We ran optB86b-vdW on LaY4Cd (P4/mmm) and found that its unit-cell volume is 181.3 Å³, its number of formula units Z is 1 and its volume per atom is 30.22 Å³.
When Ru<sub>3</sub>GaGe<sub>2</sub> (Cmmm, orthorhombic) is calculated with DFT (r2SCAN), the cell volume V is 162.4 Å³ and the number of formula units Z is 2.
We ran PBE+U on Sr<sub>3</sub>V<sub>2</sub>IrO<sub>9</sub> (C2/c, monoclinic) and found that its volume of the conventional unit cell (60 atoms) is 757.2 Å³ and its volume per atom is 12.62 Å³.
We ran DFT-PBE on L12 MnNi<sub>3</sub> (Pm-3m, cubic) and found that its cell volume (Z = 1) is 45.36 Å³.